trigonal Ti2Co3In in P-3m1, no. 164 / r2SCAN meta-GGA / energy above the ground-state hull 12 meV atom⁻¹ / E_coh 4.64 eV atom⁻¹ / total DOS at the Fermi energy 0.35 per eV per atom / Sommerfeld constant without mass enhancement 4.92 mJ/(mol K²) / crystal density 7.83 g/cm^3
tetragonal Cr2CoPt9 in P4/mmm, no. 123 / r2SCAN meta-GGA / energy above the ground-state hull 0.0 meV atom⁻¹ / E_coh 5.50 eV atom⁻¹ / total DOS at the Fermi energy 1.06 per eV per atom / Sommerfeld constant without mass enhancement 30.1 mJ/(mol K²) / crystal density 18 g/cm^3 / heat of formation with spin-orbit effects included -0.252 eV atom⁻¹
tetragonal FeCoIr2 in I-4m2, no. 119 / r2SCAN meta-GGA / energy above the ground-state hull 101 meV atom⁻¹ / E_coh 5.93 eV atom⁻¹ / total DOS at the Fermi energy 0.88 per eV per atom / Sommerfeld constant without mass enhancement 8.32 mJ/(mol K²) / crystal density 16.06 g/cm^3 / heat of formation with spin-orbit effects included -0.027 eV atom⁻¹
BaCaAg2 in P4/mmm / r2SCAN meta-GGA / energy above the ground-state hull 34 meV atom⁻¹ / E_coh 2.72 eV atom⁻¹ / total DOS at the Fermi energy 0.68 per eV per atom / Sommerfeld constant without mass enhancement 6.44 mJ/(mol K²) / crystal density 5.57 g/cm^3
Y4CuTe in Pnma / r2SCAN meta-GGA / energy above the ground-state hull 38 meV atom⁻¹ / E_coh 4.35 eV atom⁻¹ / total DOS at the Fermi energy 0.72 per eV per atom / Sommerfeld constant without mass enhancement 10.14 mJ/(mol K²) / crystal density 5.64 g/cm^3 / heat of formation with spin-orbit effects included -0.576 eV atom⁻¹
tetragonal Rb5ZnO2Te in P4/mmm, no. 123 / r2SCAN+rVV10 / energy above the ground-state hull 14 meV atom⁻¹ / E_coh 2.77 eV atom⁻¹ / total DOS at the Fermi energy 0.10 per eV per atom / Sommerfeld constant without mass enhancement 2.07 mJ/(mol K²) / crystal density 3.62 g/cm^3 / heat of formation with spin-orbit effects included -1.210 eV atom⁻¹
orthorhombic Sr3Zn2Al3 in Cmcm, no. 63 / r2SCAN meta-GGA / energy above the ground-state hull 24 meV atom⁻¹ / E_coh 2.65 eV atom⁻¹ / total DOS at the Fermi energy 0.56 per eV per atom / Sommerfeld constant without mass enhancement 10.56 mJ/(mol K²) / crystal density 3.67 g/cm^3
EuRuGeSi in P21/m / r2SCAN meta-GGA / energy above the ground-state hull 0.0 meV atom⁻¹ / E_coh 5.03 eV atom⁻¹ / total DOS at the Fermi energy 0.62 per eV per atom / Sommerfeld constant without mass enhancement 5.84 mJ/(mol K²) / crystal density 7.70 g/cm^3
orthorhombic Hf2AlSi2 in Immm, no. 71 / r2SCAN meta-GGA / energy above the ground-state hull 15 meV atom⁻¹ / E_coh 5.80 eV atom⁻¹ / total DOS at the Fermi energy 0.39 per eV per atom / Sommerfeld constant without mass enhancement 4.60 mJ/(mol K²) / crystal density 8.81 g/cm^3 / heat of formation with spin-orbit effects included -0.674 eV atom⁻¹
Ba2YPt4Sn3 in P-4m2 / r2SCAN meta-GGA / energy above the ground-state hull 76 meV atom⁻¹ / E_coh 5.00 eV atom⁻¹ / total DOS at the Fermi energy 0.47 per eV per atom / Sommerfeld constant without mass enhancement 11.1 mJ/(mol K²) / crystal density 9.98 g/cm^3 / heat of formation with spin-orbit effects included -0.904 eV atom⁻¹
orthorhombic Pt6Cu5Sn in Immm, no. 71 / r2SCAN meta-GGA / energy above the ground-state hull 1 meV atom⁻¹ / E_coh 5.00 eV atom⁻¹ / total DOS at the Fermi energy 0.40 per eV per atom / Sommerfeld constant without mass enhancement 11.3 mJ/(mol K²) / crystal density 15.77 g/cm^3 / heat of formation with spin-orbit effects included -0.236 eV atom⁻¹
HfCoB4 in Cmmm / r2SCAN meta-GGA / energy above the ground-state hull 24 meV atom⁻¹ / E_coh 6.58 eV atom⁻¹ / total DOS at the Fermi energy 0.33 per eV per atom / Sommerfeld constant without mass enhancement 4.62 mJ/(mol K²) / crystal density 9.06 g/cm^3 / heat of formation with spin-orbit effects included -0.605 eV atom⁻¹
Ni13Rh2 in P-1 / r2SCAN meta-GGA / energy above the ground-state hull 7 meV atom⁻¹ / E_coh 4.75 eV atom⁻¹ / total DOS at the Fermi energy 1.01 per eV per atom / Sommerfeld constant without mass enhancement 35.7 mJ/(mol K²) / crystal density 9.69 g/cm^3
hexagonal La2Ga3Si in P-6m2, no. 187 / r2SCAN meta-GGA / energy above the ground-state hull 13 meV atom⁻¹ / E_coh 4.32 eV atom⁻¹ / total DOS at the Fermi energy 0.37 per eV per atom / Sommerfeld constant without mass enhancement 5.28 mJ/(mol K²) / crystal density 6.15 g/cm^3
Ba3Sr2Al5Sn in P-6m2 / r2SCAN meta-GGA / energy above the ground-state hull 45 meV atom⁻¹ / E_coh 3.21 eV atom⁻¹ / total DOS at the Fermi energy 0.41 per eV per atom / Sommerfeld constant without mass enhancement 10.7 mJ/(mol K²) / crystal density 4.04 g/cm^3 / heat of formation with spin-orbit effects included -0.399 eV atom⁻¹
tetragonal Mg5Pd4Al4 in I4/m, no. 87 / r2SCAN meta-GGA / energy above the ground-state hull 62 meV atom⁻¹ / E_coh 3.59 eV atom⁻¹ / total DOS at the Fermi energy 0.22 per eV per atom / Sommerfeld constant without mass enhancement 6.8 mJ/(mol K²) / crystal density 4.86 g/cm^3